FeNiAl2 (Fm-3m)
functional: r2SCAN
reflectance at a wavelength of 450 nm: 43 %
reflectance at a wavelength of 550 nm: 51 %
reflectance at a wavelength of 633 nm: 62 %
reflectance at a wavelength of 650 nm: 62 %

Bi3ScO6 (P21/c), conduction-band electrons
functional: HSE06 + spin-orbit coupling
thermopower at 900 K for a doping level of 1e+18 cm⁻³: -658 uV/K
thermopower at 900 K for a doping level of 1e+19 cm⁻³: -461 uV/K
thermopower at 900 K for a doping level of 1e+20 cm⁻³: -278 uV/K
thermopower at 900 K for a doping level of 1e+21 cm⁻³: -148 uV/K

C15H8Cl4N2O (P-1)
functional: r²SCAN+rVV10
electron density-of-states effective mass: 11 mₑ
N_C (300 K): 9.1e+20 cm⁻³
energy separation to the next conduction band: 0.01 eV
effective mass (holes): 4.6 mₑ
density of states effective mass of holes: 6.7 mₑ
valence band effective density of states N_v at 300 K: 4.4e+20 cm⁻³

BaLaBi2Se6 (P21/c)
functional: r²SCAN+rVV10 shifted to the HSE06 gap
calculated absorption onset energy minus bandgap: 0.62 eV
direct-transition absorption onset at α = 10 × 10⁴ cm⁻¹: 2.18 eV
direct contribution to the absorption coefficient at 589 nm: 6.4 per μm
photovoltaic efficiency limit of a 0.5 μm film from direct optical transitions: 14.9 %

Th2ScAl3 (P63/mmc)
functional: r2SCAN
DOS at E_F: 0.44 per eV per atom

Ag2SeO3 (P21/c)
functional: r²SCAN + spin-orbit coupling
hole-band spin splitting: 0.00 meV
valence-band spin-splitting coefficient α: 0.00 eV Å
spin splitting Δ_CB: 0.00 meV
coefficient α of the linear-in-k spin splitting in the conduction band: 0.00 eV Å

InGaN2 (110) [wurtzite (10-10)] covered by MgF2 (101)
functional: r²SCAN+rVV10 with HSE06 band edges
valence band offset ΔE_v (positive if lower in InGaN2): -4.61 eV
conduction band offset ΔE_c (positive if lower in InGaN2): 3.43 eV

Sr6FeN5 (P63/mcm)
functional: r²SCAN shifted to the HSE06 gap
static refractive index n(0): 2.50
ε_inf: 6.26
real refractive index (589 nm): 2.44
birefringence Δn at long wavelengths: 0.301
refractive-index anisotropy at 589 nm: 0.101
direct-transition absorption onset at α = 1 × 10⁴ cm⁻¹: 1.22 eV

Sr2ZnAsP (Cmc21), calculated at 300 K
functional: r²SCAN+rVV10
a-axis lattice thermal conductivity of a single 100 nm grain: 1.2 W/m·K
single-grain lattice thermal conductivity κ_l (b axis, 100 nm grain): 0.47 W/m·K
lattice thermal conductivity along the c axis within a single 100 nm grain: 0.86 W/m·K

KBa3Pb3Cl13 (R3)
functional: r2SCAN
bulk elastic modulus: 25 GPa

TiTaGaC (P-3m1)
functional: HSE06
cell volume per atom: 13.8 Å³ per atom

Ge (100)/WSe2 (0001) stack
functional: r²SCAN+rVV10
interfacial work of separation: 0.39 J m-2
shortest interatomic distance across the interface: 2.98 angstrom
interface dipole potential: 0.12 eV

Ag3Br3Cl2 (Cm)
functional: r²SCAN+rVV10
average QTAIM charge of Ag: 0.67 e
average QTAIM charge of Br: -0.33 e
average QTAIM charge of Cl: -0.51 e

Sr3Al2O5Cl2 (P212121)
functional: r2SCAN
effective mass of electrons: 0.42 mₑ

EuHBr (P4/nmm), (100) surface, 6.1 Å film
functional: PBEsol
film thickness measured between the outermost atomic centers: 4.265 angstrom
separation of the closest pair of atoms: 2.316 angstrom

Mg6ZnVO8 (P4/mmm)
functional: r²SCAN+U
specific heat at constant volume at 298 K: 0.776 J/(g K)